Computed values

Calculations on Li4Au2AlPb (R3m) with GGA-PBE yield a unit cell volume (hexagonal axes, 24 atoms) of 406.7 Å³ and a volume per atom of 16.94 Å³.